First-principles data

BiNbO6Re (R3); r²SCANh; heat of formation: -1.9 eV atom⁻¹
double perovskite Ba2IrLuO6; DFT (PBEsol); current-weighted average electron MFP ⟨ℓ⟩ at 300 K: 5.3 nm; current polarization (j_maj − j_min)/(j_maj + j_min): -100 %